First-principles data

r2SCAN meta-GGA predicts that Sc5Sn (space group Cmcm) has a cell volume (Z = 8) of 1131 Å³. r2SCAN meta-GGA gives Li3Ce2AgS6 (space group C2/m) a cell volume (24 atoms) of 486.7 Å³. MACE-MPA-0+D3(BJ) (machine-learned potential) predicts that Ta3NbN4O4 (space group Cm) has a cell volume of 329.5 Å³ and a number of formula units Z of 2. PET-OMat-S (machine-learned potential) predicts that Cs2As2P (space group Fmmm) has a cell volume of 1641 Å³, a number of atoms in the cell of 40 and a volume per atom of 41.03 Å³. r2SCAN meta-GGA predicts that CaNb2N4 (space group Cmcm) has a cell volume of 334.3 Å³ and a number of atoms in the cell of 28. EAM (force field) gives gold (Au) (space group Fm-3m) a cell volume of 71.62 Å³ and a number of atoms in the cell of 4. MACE-MPA-0 (machine-learned potential) gives MnRe3Au4Ga8 (space group Fmm2) a cell volume of 1043 Å³, a number of formula units Z of 4 and a volume per atom of 16.29 Å³. DFT (PBE) predicts that rutile iridium(IV) oxide has a cell volume (Z = 2) of 65.22 Å³. DFT (PBEsol) predicts that B2 nickel monoaluminide has a cell volume of 23.44 Å³ and a number of atoms in the cell of 2. DFT (PBEsol) gives Ti3Ir3GeSi2 (space group P-62m) a cell volume of 131.4 Å³ and a number of formula units Z of 1. PET-OMat-S (machine-learned potential) gives CoPdZnO4 (space group Imma) a cell volume (Z = 4) of 303.0 Å³. MACE-MPA-0 (machine-learned potential) gives LiSr2Ge3 (space group Pnnm) a cell volume of 610.9 Å³ and a number of formula units Z of 4. r2SCAN meta-GGA gives VIrAl2 (space group Fm-3m) a cell volume of 223.5 Å³, a number of formula units Z of 4 and a volume per atom of 13.97 Å³. r2SCAN meta-GGA gives ZnNiGaAl (space group P4mm) a cell volume (4 atoms) of 53.85 Å³. PET-OMat-S (machine-learned potential) predicts that SrPtSi2 (space group R-3m) has a cell volume (hexagonal axes, 12 atoms) of 250.3 Å³ and a volume per atom of 20.86 Å³. DFT (PBEsol) gives VCu5 (space group Cmmm) (remark: not the ground state) a cell volume (12 atoms) of 142.0 Å³. r2SCAN+rVV10 gives copper(II) hydroxyfluoride (Cu(OH)F) (space group P21/c) a cell volume of 154.1 Å³ and a number of atoms in the cell of 16. r2SCAN meta-GGA predicts that In3GaAl2Sb6 (space group Pmm2) has a cell volume (12 atoms) of 385.6 Å³. PBE+U predicts that CdMn4O5 (space group I-4) has a cell volume (20 atoms) of 289.6 Å³. DFT (PBEsol) gives CoGaGe (space group P4/nmm) a cell volume of 83.83 Å³, a number of atoms in the cell of 6 and a volume per atom of 13.97 Å³. DFT (PBE) gives Mg2CdZnO4 (space group Cm) a cell volume (16 atoms) of 213.0 Å³. r2SCAN+U predicts that Ba4Au2O7 (space group P21/c) has a cell volume (26 atoms) of 456.0 Å³ and a volume per atom of 17.54 Å³. DFT (PBEsol) predicts that Ca3Cu6As3Sb2P (space group P31m) has a cell volume (15 atoms) of 292.2 Å³ and a volume per atom of 19.48 Å³. DFT-LDA predicts that pyrite-type copper diselenide has a cell volume of 214.6 Å³ and a number of formula units Z of 4.